According to r²SCAN with HSE06 band edges, a Nb<sub>6</sub>C<sub>5</sub> contact on 3C-SiC(110) (remark: this method failed its lab check) has a Φ<sub>Bn</sub> of 0.59 eV and a Φ<sub>Bp</sub> of 1.63 eV. At the r2SCAN meta-GGA level, Ti2Ni2Sn in P42/mnm shows a pressure derivative of the highest mode frequency of 2.8 cm-1/GPa, a Grueneisen coefficient of the highest-lying vibrational mode of 1.58, a lowest Grüneisen parameter among modes from 50 cm-1 upward of 1.05 and a K of 157 GPa. At the r²SCAN+rVV10 level, La<sub>8</sub>Te<sub>4</sub>SeS<sub>3</sub> in R-3m, #166 shows a heat of formation of -2.13 eV per atom. At the r2SCAN meta-GGA level, Nb<sub>4</sub>AlC<sub>2</sub> in Cmcm, #63 shows a magnetization M of 0.00 Bohr magnetons per atom. According to r²SCAN+rVV10, K<sub>3</sub>NaAg<sub>2</sub>P<sub>2</sub> in Pm, #6 has an occupation n_3p per K atom of 6.0, a potassium 3p band centre (filled states only, valence band top at zero) of -14.41 eV, an occupation n_4d per Ag atom of 9.8, a silver 4d band centre (filled states only, valence band top at zero) of -4.21 eV, an occupation n_3p per P atom of 4.5 and a phosphorus 3p band centre (filled states only, valence band top at zero) of -1.19 eV. At the r2SCAN meta-GGA level, Ba<sub>2</sub>OsN<sub>4</sub> in P2<sub>1</sub>/m, #11 shows a r2SCAN gap without SOC of 2.44 eV. According to r2SCAN meta-GGA, La<sub>2</sub>MnZnN in P4/mmm, #123 has a density of states N(E) averaged over approximately E<sub>F</sub> ± 0.4 eV of 0.565 states/eV per atom and a maximum spin magnetic moment on a single atom of 3.136 μB. According to optB88-vdW, NiIn<sub>4</sub> in Im-3m, #229 (remark: without LO-TO splitting) has a maximum zone-center phonon frequency (no LO-TO splitting) of 192 cm^-1. According to r²SCAN+rVV10, AgCd2AlS4 in I-42m has a density of 4.41 g/cm³, a signed distance to the hull of all other phases (positive above) of 0 meV atom⁻¹ and a cohesive energy of 3.58 eV per atom. At the r2SCAN meta-GGA level, Na6PtGe2 in R-3m shows a calculated band gap including spin-orbit coupling of 0.00 eV. At the r2SCAN meta-GGA level, NdIr<sub>2</sub>B<sub>2</sub> in Fddd, #70 shows a mean interband ε″ (800–2500 nm) of 18. At the r2SCAN meta-GGA level, Ba<sub>3</sub>Ni in contact with SiO<sub>2</sub> (remark: a learned potential made the glass) shows an effective work function of 2.696 eV and a workfunction of the detached gate metal of 2.268 eV. According to a learned potential, on a structure that the potential relaxed and DFT didn't, Ba4LaPt2In in I4/mcm has a volume after relaxation with a machine-learning interatomic potential instead of DFT of 34.98 A^3/atom, an E<sub>f</sub> (MLIP energy and geometry, not DFT-relaxed) of -0.543 eV per atom and an energy relative to competing phases from a machine-learning potential, on a geometry optimized with the potential but not with DFT of 95 meV atom⁻¹. According to r²SCAN+rVV10, ordered HgTe<sub>0.75</sub>S<sub>0.25</sub> in I-42m, #121 has a heat of formation of -0.16 eV per atom. At the r2SCAN meta-GGA level, C<sub>8</sub>H<sub>14</sub>N<sub>4</sub>O<sub>6</sub>P<sub>2</sub> in P-1, #2 shows a r2SCAN gap without SOC of 3.27 eV. At the r2SCAN meta-GGA level, CsTi3O(PO4)(P2O7)2 in Cm (remark: signs depend on the cell's orientation) shows a piezoelectric matrix element e<sub>11</sub> (stress-charge form) of -0.11 C/m², a piezoelectric matrix element e<sub>12</sub> (stress-charge form) of 0.06 C/m², a piezoelectric matrix element e<sub>13</sub> (stress-charge form) of -0.03 C/m², a piezoelectric matrix element e<sub>15</sub> (stress-charge form) of -0.06 C/m², a piezoelectric matrix element e<sub>24</sub> (stress-charge form) of -0.28 C/m² and a piezoelectric matrix element e<sub>26</sub> (stress-charge form) of -0.01 C/m².